Q: What does r²SCAN give for the (101) surface plane of CuCd₂InS₄ (space group I-42m) (terminated by a half layer of Cu, with S beneath, from the bulk band edges)?
A: The surface ionization potential (IP) is 5.51 eV.

Task: estimate the HSE06 result for the (01-1) surface plane of C₁₈H₁₆CdN₁₄O₂ (space group P-1) (H₂N-terminated, with HN beneath, from the bulk band edges).
Answer: surface ionization potential (IP) 6.73 eV

Task: estimate the r²SCAN result for the (100) surface plane of CdZnAl₄O₈ (space group F-43m).
Answer: surface ionization potential (IP) 5.92 eV

Task: estimate the HSE06 result for the (10-1) surface of Sr3B2S6 (space group C2/c) (ending in S over Sr, from the bulk band edges).
Answer: surface ionization potential (IP) 5.31 eV

Q: What does r²SCAN give for the (110) surface plane of Na₂CuTaSe₄ (space group P-42m)?
A: The surface ionization potential (IP) is 4.73 eV.

Task: estimate the HSE06 result for the (001) surface plane of LaO₃ (space group Cmcm) (4.2-Å-thick slab).
Answer: surface ionization potential (IP) 5.78 eV

Q: What does HISS give for the (11-20) surface of Th2N2Se (space group P-3m1) (8.0 Å film)?
A: The surface ionization potential (IP) is 4.71 eV.

Task: estimate the r²SCAN result for the (110) surface plane of Dy₂ZrS₅ (space group Pnma) (S-terminated, with 2 S beneath, from the bulk band edges) (remark: 4f levels left out).
Answer: surface ionization potential (IP) 5.82 eV

Task: estimate the r2SCAN+rVV10 result for the (11-20) surface plane of Sr₃ErRhO₆ (space group R-3c) (remark: 4f levels left out).
Answer: surface ionization potential (IP) 2.86 eV

Q: What does HSE06 give for the (110) surface of K2NaNiF6 (space group I4/mmm) (ending in half a plane of K over F, from the bulk band edges)?
A: The surface ionization potential (IP) is 6.59 eV.

Task: estimate the r2SCAN+U+rVV10 result for the (001) surface plane of NH₄V(NH₃)O(PO₄) (space group P2₁) (H-terminated, with H, N and H beneath, from the bulk band edges).
Answer: surface ionization potential (IP) 3.82 eV

Task: estimate the HSE06 result for the (0001) surface plane of Ca₆GaN₅ (space group P6₃/mcm) (terminated by a half layer of Ca, with 2 N beneath, from the bulk band edges) (remark: The ionisation energy lies outside the usual range, so it may be wrong).
Answer: surface ionization potential (IP) 2.32 eV